DFT results

With r2SCAN, we obtain for CsAuSe [Cmcm] an electronic permittivity of 4.50.

Calculations on Bi(CO$_3$)F [Amm2] with HSE06 yield an electronic permittivity of 3.18, a lowest optical vibration at Γ of 96 cm⁻¹ and a highest vibration at Γ, with the longitudinal shift of 1615 cm⁻¹.